Simulation summary

Ag12In3Ni (P4/mmm, tetragonal)
functional: SOGGA
cell volume (Z = 1): 268.7 Å³

Zr2PbC (P63/mmc)
functional: DFT-r2SCAN
cell volume (8 atoms): 149.4 Å³